cryolite-type Na₃CuF₆
functional: r²SCAN+U
density: 3.43 g/cm3
energy above the convex hull of competing phases: -63 meV atom⁻¹

TaSbO4 [Pna21]
functional: r²SCAN+rVV10
density: 7.63 g/cm3
energy above the convex hull of competing phases: -40 meV atom⁻¹
cohesive energy (E_coh): 6.23 eV per atom
experimental value: density 7.53 g/cm³ (stibiotantalite)

Nb₅Bi [#65]
functional: DFT (r2SCAN)
density: 9.80 g/cm3
energy above the convex hull of competing phases: 55 meV atom⁻¹
cohesive energy (E_coh): 5.72 eV per atom
DOS(EF): 0.76 per eV per atom

Lu₂TiO₅ [#63]
functional: DFT (r2SCAN)
density: 7.10 g/cm3
energy above the convex hull of competing phases: 74 meV atom⁻¹
cohesive energy (E_coh): 7.03 eV per atom